First-principles data

β-AgI in P6$_{3}$mc was studied in r2SCAN+D4, where its cell volume V equals 139.8 Å³ and its number of formula units Z equals 2.

K3SiTe3 in C2/m was studied in PBEsol, where its unit cell volume equals 1020 Å³ and its number of formula units Z equals 4.

Ta3Pt4 in I4/mmm was studied in PBEsol, where its cell volume V equals 227.1 Å³, its number of atoms in the cell equals 14 and its volume per atom equals 16.22 Å³.

Within r²SCAN, MgScTi in P4/nmm is found to have a cell volume of 126.8 Å³ and a number of atoms in the cell of 6.

CI$_{3}$F$_{3}$Si in C2/m was studied in rVV10, where its conventional cell volume equals 889.5 Å³ and its number of atoms in the cell equals 32.

GaAlSnO$_{5}$ in C2/m was studied in HSE06, where its volume of the conventional unit cell (Z = 4) equals 386.6 Å³.

Within r²SCAN, KLaF4 in P4/mmm is found to have a cell volume V (6 atoms) of 102.7 Å³.

CuHg$_{2}$AlTeS$_{3}$ in P1 was studied in HISS+SOC, where its unit-cell volume (Z = 1) equals 188.8 Å³.

Within r2SCAN+D4, NbTeBr3 in P2/c is found to have a conventional cell volume (Z = 4) of 611.2 Å³ and a volume per atom of 30.56 Å³.

Na$_{2}$SO$_{3}$ in P-3 was studied in PBE, where its conventional cell volume equals 165.7 Å³ and its number of atoms in the cell equals 12.

Within r²SCAN, body-centered cubic Pt is found to have a unit cell volume of 30.96 Å³ and a number of atoms in the cell of 2.

Within r²SCAN, ordered Cd$_{0.75}$Hg$_{0.25}$S in Amm2 is found to have a volume of the unit cell of 410.2 Å³ and a number of atoms in the cell of 16.

Within r²SCAN, Sr$_{3}$HfMn$_{2}$O$_{9}$ in P4mm is found to have a cell volume (15 atoms) of 180.8 Å³ and a volume per atom of 12.06 Å³.

Ga$_{2}$SeS in Cm was studied in HSE06+D3, where its volume of the unit cell equals 198.0 Å³, its number of formula units Z equals 2 and its volume per atom equals 24.75 Å³.

Within r2SCAN+rVV10, Cu$_{2}$CdSiSe$_{3}$S in Cm is found to have a unit-cell volume of 339.5 Å³, a number of formula units Z of 2 and a volume per atom of 21.22 Å³.

HfWCN in P3m1 was studied in PBEsol, where its unit cell volume equals 44.02 Å³, its number of atoms in the cell equals 4 and its volume per atom equals 11.01 Å³.

Within PBEsol, MgZnNF in P-6m2 is found to have a cell volume V (4 atoms) of 47.58 Å³.

Within HSE06, Cd$_{2}$ZnSe$_{2}$Te in I-4m2 is found to have a unit-cell volume of 346.2 Å³, a number of atoms in the cell of 12 and a volume per atom of 28.85 Å³.

Within r²SCAN, YAu$_{2}$Zn$_{2}$Ga in P-3m1 is found to have a unit cell volume of 109.9 Å³ and a number of atoms in the cell of 6.

Within r²SCAN, Bi$_{2}$O$_{3}$ in Pbcn is found to have a conventional cell volume of 352.8 Å³ and a number of atoms in the cell of 20.

Ba$_{2}$Pt in R-3m was studied in r²SCAN, where its cell volume (hexagonal axes, Z = 3) equals 413.9 Å³ and its volume per atom equals 45.99 Å³.

Within PBE, Zr$_{6}$GeSb$_{2}$ in P-62m is found to have a unit-cell volume (Z = 1) of 198.0 Å³.

Within r²SCAN, CeNi in Cmcm is found to have a cell volume of 160.4 Å³ and a number of formula units Z of 4.

K$_{2}$NaGaP$_{2}$ in Ibam was studied in HSE06, where its volume of the unit cell equals 613.2 Å³, its number of formula units Z equals 4 and its volume per atom equals 25.55 Å³.